Crystal	Space group	Functional	Remark	Average altermagnetic splitting ⟨ΔE⟩ from HSE06 [eV]
Sr3BiMnFeSb2O12	Cc	HSE06	-	0.066
monoclinic Fe2VO5	No. 15	a test of r²SCAN+U's magnetic order (no splitting calculated)	not an altermagnet	0.000